Simulation summary

Within DFT-r2SCAN, Hf2Ni3AgAl2 (P3m1) is found to have a free-carrier plasma frequency of 3.40 eV, an RMS Fermi velocity of 5.23 ×10⁵ m/s, an interconnect figure of merit ρλ of 23.1 ×10⁻¹⁶ Ω m², a minimum plasma frequency of 1.24 eV, an ωp,max of 4.08 eV and a resistivity scaling figure of merit ρλ for the best axis of 16.3 ×10⁻¹⁶ Ω m².
Within r2SCAN+rVV10, Bi2Sn3Te6 (R-3m) is found to have an E_form of -0.28 eV per atom.